[r2SCAN+rVV10] Na3InBi2 (P21/c): mean net atomic charge of Na from Bader analysis = 0.81 e, mean net atomic charge of In from Bader analysis = 0.20 e, mean net atomic charge of Bi from Bader analysis = -1.31 e
[r2SCAN meta-GGA] LaAgPF (P4/nmm): mean net atomic charge of La from Bader analysis = 1.95 e, mean net atomic charge of Ag from Bader analysis = 0.07 e, mean net atomic charge of P from Bader analysis = -1.18 e, mean net atomic charge of F from Bader analysis = -0.84 e
[r2SCAN meta-GGA] Mn₂Pd₂Au₃ (C2/m, No. 12): mean net atomic charge of Mn from Bader analysis = 1.01 e, mean net atomic charge of Pd from Bader analysis = -0.27 e, mean net atomic charge of Au from Bader analysis = -0.49 e
[r2SCAN meta-GGA] bismuth zirconate (Bi₂Zr₂O₇) (Fd3̄m, No. 227): mean net atomic charge of Bi from Bader analysis = 2.02 e, mean net atomic charge of Zr from Bader analysis = 2.69 e, mean net atomic charge of O from Bader analysis = -1.35 e
[r2SCAN meta-GGA] Sr₃Mg₄Ag₄ (Immm, No. 71): mean net atomic charge of Sr from Bader analysis = 1.31 e, mean net atomic charge of Mg from Bader analysis = 1.17 e, mean net atomic charge of Ag from Bader analysis = -2.16 e
[r2SCAN meta-GGA] ZnGaCr₄Se₈ (F4̄3m, No. 216): mean net atomic charge of Zn from Bader analysis = 0.82 e, mean net atomic charge of Ga from Bader analysis = 1.01 e, mean net atomic charge of Cr from Bader analysis = 1.25 e, mean net atomic charge of Se from Bader analysis = -0.86 e
[r2SCAN meta-GGA] MgSnTeO6 (P-31c): mean net atomic charge of Mg from Bader analysis = 1.76 e, mean net atomic charge of Sn from Bader analysis = 2.65 e, mean net atomic charge of Te from Bader analysis = 3.47 e, mean net atomic charge of O from Bader analysis = -1.31 e
[r2SCAN meta-GGA] FeCo₆Rh (Amm2, No. 38): mean net atomic charge of Fe from Bader analysis = 0.38 e, mean net atomic charge of Co from Bader analysis = 0.04 e, mean net atomic charge of Rh from Bader analysis = -0.64 e
[r2SCAN meta-GGA] LaMn₂C₂ (Fddd, No. 70): mean net atomic charge of La from Bader analysis = 1.45 e, mean net atomic charge of Mn from Bader analysis = 0.83 e, mean net atomic charge of C from Bader analysis = -1.56 e
[r2SCAN+U] LiCoInF6 (P42nm): mean net atomic charge of Li from Bader analysis = 0.93 e, mean net atomic charge of Co from Bader analysis = 1.56 e, mean net atomic charge of In from Bader analysis = 2.20 e, mean net atomic charge of F from Bader analysis = -0.78 e
[r2SCAN meta-GGA] CrPd₁₅Zn₄ (P4/mmm, No. 123): mean net atomic charge of Cr from Bader analysis = 1.04 e, mean net atomic charge of Pd from Bader analysis = -0.22 e, mean net atomic charge of Zn from Bader analysis = 0.58 e
[r2SCAN+rVV10] CsErCdTe₃ (Cmcm, No. 63): mean net atomic charge of Cs from Bader analysis = 0.78 e, mean net atomic charge of Er from Bader analysis = 1.81 e, mean net atomic charge of Cd from Bader analysis = 0.48 e, mean net atomic charge of Te from Bader analysis = -1.02 e
[r2SCAN meta-GGA] Sr4AgIn (P21/m): mean net atomic charge of Sr from Bader analysis = 1.14 e, mean net atomic charge of Ag from Bader analysis = -1.96 e, mean net atomic charge of In from Bader analysis = -2.59 e
[r2SCAN meta-GGA] CaYAl₄ (F4̄3m, No. 216): mean net atomic charge of Ca from Bader analysis = 1.24 e, mean net atomic charge of Y from Bader analysis = 1.42 e, mean net atomic charge of Al from Bader analysis = -0.67 e
[r2SCAN meta-GGA] MnCu4 (I4/m): mean net atomic charge of Mn from Bader analysis = 0.68 e, mean net atomic charge of Cu from Bader analysis = -0.17 e
[r2SCAN meta-GGA] Ba₃Pd₄Sn₂ (C2/m, No. 12): mean net atomic charge of Ba from Bader analysis = 1.25 e, mean net atomic charge of Pd from Bader analysis = -0.86 e, mean net atomic charge of Sn from Bader analysis = -0.16 e
[r2SCAN meta-GGA] Sr2GaSi (Amm2): mean net atomic charge of Sr from Bader analysis = 1.31 e, mean net atomic charge of Ga from Bader analysis = -1.09 e, mean net atomic charge of Si from Bader analysis = -1.53 e
[r2SCAN meta-GGA] hexagonal MnPtGa (P6₃/mmc, No. 194): mean net atomic charge of Mn from Bader analysis = 0.89 e, mean net atomic charge of Pt from Bader analysis = -1.38 e, mean net atomic charge of Ga from Bader analysis = 0.50 e
[r2SCAN+rVV10] BaPaBr₆ (C2/m, No. 12): mean net atomic charge of Ba from Bader analysis = 1.60 e, mean net atomic charge of Pa from Bader analysis = 2.33 e, mean net atomic charge of Br from Bader analysis = -0.66 e
[r2SCAN meta-GGA] Ca₄Pd₂Ga₃ (C2/m, No. 12): mean net atomic charge of Ca from Bader analysis = 1.28 e, mean net atomic charge of Pd from Bader analysis = -1.39 e, mean net atomic charge of Ga from Bader analysis = -0.77 e
[r2SCAN meta-GGA] CeNdN₂ (R3̄m, No. 166): mean net atomic charge of Ce from Bader analysis = 1.84 e, mean net atomic charge of Nd from Bader analysis = 1.75 e, mean net atomic charge of N from Bader analysis = -1.79 e
[r2SCAN meta-GGA] Sc₂NiRhAl₄ (Amm2, No. 38): mean net atomic charge of Sc from Bader analysis = 1.55 e, mean net atomic charge of Ni from Bader analysis = -3.20 e, mean net atomic charge of Rh from Bader analysis = -3.81 e, mean net atomic charge of Al from Bader analysis = 0.98 e
[r2SCAN meta-GGA] AuSiAs (C2): mean net atomic charge of Au from Bader analysis = -0.68 e, mean net atomic charge of Si from Bader analysis = 0.96 e, mean net atomic charge of As from Bader analysis = -0.27 e
[r2SCAN meta-GGA] Ti₂Mo₄Al₃C₃ (C2/c, No. 15): mean net atomic charge of Ti from Bader analysis = 1.43 e, mean net atomic charge of Mo from Bader analysis = 0.37 e, mean net atomic charge of Al from Bader analysis = 0.15 e, mean net atomic charge of C from Bader analysis = -1.60 e